Computed values

[MACE-MPA-0 (machine-learned potential)] NaTlO (Pmmn, no. 59) (remark: doubtful: it relaxed to a cell whose proportions differ from the given one's by over 8%): cell volume V = 133.1 Å³, number of atoms in the cell = 6
[r2SCAN meta-GGA] Nb2BN (Cmcm): cell volume V (16 atoms) = 176.6 Å³
[GGA-PBE] GeSi3 (P-4m2): cell volume V = 84.68 Å³, number of formula units Z = 1, volume per atom = 21.17 Å³
[r2SCAN meta-GGA] BaRuH8 (Cmcm, no. 63): cell volume V = 432.8 Å³, number of formula units Z = 4, volume per atom = 10.82 Å³